Simulation summary

Q: What does r2SCAN+rVV10 give for triclinic C16H14O6 in P-1?
A: The volume of the unit cell (Z = 2) is 632.9 Å³.

Task: estimate the r²SCAN result for trigonal Na3Si2B6 in P-3m1.
Answer: conventional cell volume (22 atoms) 295.0 Å³ and volume per atom 13.41 Å³